With r2SCAN, we obtain for NiCu4Au3 (space group I4/mmm) (remark: metallic, and in good metals electrons carry most of the heat) a bulk modulus divided by modulus of rigidity of 3.34, a longitudinal sound velocity of 4.11 km s⁻¹, a transverse sound velocity of 1.90 km s⁻¹, a mean acoustic wave velocity of 2.14 km s⁻¹, a θ_Debye of 267 K and a κL,min of 0.77 W/m·K.
With r2SCAN, we obtain for Ti3NbMn8 (space group P3m1) (remark: metallic, and in good metals electrons carry most of the heat) a bulk modulus divided by modulus of rigidity of 0.90, a longitudinal sound velocity of 5.80 km s⁻¹, a transverse sound velocity of 3.88 km s⁻¹, a mean acoustic wave velocity of 4.24 km s⁻¹, a θ_Debye of 520 K and a κL,min of 1.3 W/m·K.
Calculations on Ti5NbIr2 (space group P-4m2) with r2SCAN (remark: metallic, and in good metals electrons carry most of the heat) yield a bulk modulus divided by modulus of rigidity of 3.56, a longitudinal sound velocity of 5.23 km s⁻¹, a transverse sound velocity of 2.36 km s⁻¹, a mean acoustic wave velocity of 2.66 km s⁻¹, a θ_Debye of 316 K and a κL,min of 0.88 W/m·K.
With r2SCAN, we obtain for Sc3Pt2Au3 (space group P-62m) (remark: metallic, and in good metals electrons carry most of the heat) a bulk modulus divided by modulus of rigidity of 2.79, a longitudinal sound velocity of 3.89 km s⁻¹, a transverse sound velocity of 1.92 km s⁻¹, a mean acoustic wave velocity of 2.15 km s⁻¹, a θ_Debye of 242 K and a κL,min of 0.61 W/m·K.
With r2SCAN, we obtain for Ca3Rh2Ag (space group P4/mmm) (remark: metallic, and in good metals electrons carry most of the heat) a bulk modulus divided by modulus of rigidity of 2.23, a longitudinal sound velocity of 4.09 km s⁻¹, a transverse sound velocity of 2.17 km s⁻¹, a mean acoustic wave velocity of 2.42 km s⁻¹, a θ_Debye of 260 K and a κL,min of 0.61 W/m·K.
With r2SCAN, we obtain for Er3Ru4Si12 (space group Cmce) (remark: metallic, and in good metals electrons carry most of the heat) a bulk modulus divided by modulus of rigidity of 1.53, a longitudinal sound velocity of 6.58 km s⁻¹, a transverse sound velocity of 3.89 km s⁻¹, a mean acoustic wave velocity of 4.31 km s⁻¹, a θ_Debye of 511 K and a κL,min of 1.3 W/m·K.
Calculations on Ca(H2PO2)2 (space group C2/c) with r2SCAN+rVV10 yield a bulk modulus divided by modulus of rigidity of 2.36, a longitudinal sound velocity of 4.02 km s⁻¹, a transverse sound velocity of 2.09 km s⁻¹, a mean acoustic wave velocity of 2.34 km s⁻¹, a θ_Debye of 303 K and a κL,min of 0.86 W/m·K.
Calculations on Y2CrRuO7 (space group Imma) with r2SCAN+U yield a bulk modulus divided by modulus of rigidity of 1.85, a longitudinal sound velocity of 7.63 km s⁻¹, a transverse sound velocity of 4.28 km s⁻¹, a mean acoustic wave velocity of 4.76 km s⁻¹, a θ_Debye of 625 K and a κL,min of 1.8 W/m·K.
With r2SCAN, we obtain for L12 TiCo3 (space group Pm-3m) (remark: metallic, and in good metals electrons carry most of the heat) a bulk modulus divided by modulus of rigidity of 3.17, a longitudinal sound velocity of 5.94 km s⁻¹, a transverse sound velocity of 2.80 km s⁻¹, a mean acoustic wave velocity of 3.15 km s⁻¹, a θ_Debye of 415 K and a κL,min of 1.3 W/m·K.
With r2SCAN+rVV10, we obtain for PtS2 (space group R-3m) a bulk modulus divided by modulus of rigidity of 1.71, a longitudinal sound velocity of 3.42 km s⁻¹, a transverse sound velocity of 1.96 km s⁻¹, a mean acoustic wave velocity of 2.18 km s⁻¹, a θ_Debye of 242 K and a κL,min of 0.57 W/m·K.
Calculations on Nb3Fe8Ir (space group P3m1) with r2SCAN (remark: metallic, and in good metals electrons carry most of the heat) yield a bulk modulus divided by modulus of rigidity of 2.08, a longitudinal sound velocity of 5.49 km s⁻¹, a transverse sound velocity of 2.97 km s⁻¹, a mean acoustic wave velocity of 3.32 km s⁻¹, a θ_Debye of 417 K and a κL,min of 1.1 W/m·K.
With r2SCAN, we obtain for La4CuAg (space group P4/mmm) (remark: metallic, and in good metals electrons carry most of the heat) a bulk modulus divided by modulus of rigidity of 1.96, a longitudinal sound velocity of 3.14 km s⁻¹, a transverse sound velocity of 1.73 km s⁻¹, a mean acoustic wave velocity of 1.93 km s⁻¹, a θ_Debye of 185 K and a κL,min of 0.38 W/m·K.
With r2SCAN, we obtain for SrCaCu2O4 (space group I4/mmm) a bulk modulus divided by modulus of rigidity of 1.72, a longitudinal sound velocity of 6.57 km s⁻¹, a transverse sound velocity of 3.76 km s⁻¹, a mean acoustic wave velocity of 4.18 km s⁻¹, a θ_Debye of 537 K and a κL,min of 1.5 W/m·K.
With r2SCAN+U, we obtain for Dy2V2O7 (space group Fd-3m) a bulk modulus divided by modulus of rigidity of 2.16, a longitudinal sound velocity of 6.97 km s⁻¹, a transverse sound velocity of 3.73 km s⁻¹, a mean acoustic wave velocity of 4.17 km s⁻¹, a θ_Debye of 552 K and a κL,min of 1.6 W/m·K.